First-principles data

Formula, Space group, Case, Functional, Result
C7H13N3O5, P21, -, HSE06, calculated VBM–CBM gap 5.5 eV
intermetallic ScPtPd2, P4/mmm, pressurized to 10 GPa, r²SCAN, density of states within about 0.2 eV of the Fermi energy 0.658 states/eV per atom; Fermi velocity averaged over the Fermi surface 4.040 10⁵ m/s
intermetallic LaTi2Ni2, I4/mmm, -, r²SCAN, reflectance dip wavelength 420 nm; minimum reflectance of the dip 48 %
Ni2AuGa, P4/mmm, +2.4% biaxial strain in the (001) plane, r²SCAN, mean atomic volume 13 Å^3/atom
WO3 (tungstia), P212121, negative charge carriers (e⁻), r2SCAN+SOC, "S (900 K, doping 1e+18 cm⁻³) -704 μV K⁻¹; S (900 K, doping 1e+19 cm⁻³) -506 μV K⁻¹; S (900 K, doping 1e+20 cm⁻³) -310 μV K⁻¹; S (900 K, doping 1e+21 cm⁻³) -134 μV K⁻¹"
lead chromium protactinium oxide (PbCrPa2O8), Cmmm, -, r2SCAN shifted to the HSE06 gap, RI (long-wavelength limit) 3.04; ε_∞ 9.22; long-wavelength refractive-index anisotropy 0.861; birefringence Δn at 589 nm 1.842; energy at which direct absorption first reaches 1 per micrometre 0.79 eV; calculated absorption edge offset above E_g 0.07 eV
C20H20F6O4PS12, P-1, "neutral missing H atom (V_H), 2i site at (0.22, 0.32, 0.12), H-rich conditions", r2SCAN+rVV10, E_f (unrelaxed) 2.42 eV
ordered Zr0.5Ti0.5Te2, P2/m, -, r²SCAN, phonon energy at 50% accumulation of the 77 K electrical resistivity 11 meV
elemental silicon-I, -, evaluated at temperature T = 600 K, r²SCAN, median phonon MFP for thermal transport 140 nm; median speed of heat-carrying phonons 4.8 km/s; median relaxation time of heat-carrying phonons 26 ps
intermetallic Au2InSn, Pmmn, -, r²SCAN, ε_1 at 633 nm -23; imaginary part of the relative permittivity at 633 nm 27
ytterbium tantalum oxide (YbTa2O6), Pnma, -, r²SCAN, net magnetic moment μ 0.0 μB/atom
calcium cobalt phosphide (CaCoP), P4/nmm, -, r2SCAN+rVV10, Ca 3d partial density of states at the Fermi level per eV per Ca atom 0.30; Co 3d partial density of states at the Fermi level per eV per Co atom 0.66; P 3p partial density of states at the Fermi level per eV per P atom 0.27